First-principles data

[r2SCAN meta-GGA] In5AuRh4 (space group P4/mmm, No. 123): colour CIELAB (L*) = 77, colour CIELAB (a*) = -1, colour CIELAB (b*) = 6, colour CIELAB (C*) = 6
[r2SCAN meta-GGA] Ag3Ga (space group P-6m2): colour CIELAB (L*) = 93, colour CIELAB (a*) = 1, colour CIELAB (b*) = 10, colour CIELAB (C*) = 10